DFT results

1. monoclinic Sc4SnAsSe2 [P2/m]: r²SCAN stiffness matrix element C46 15.6 GPa
2. trigonal LiTaO2 [P3m1], P3m1 atomic arrangement with 25% mixed pairs: GGA-PBEsol atomic volume 9.5 Å³/atom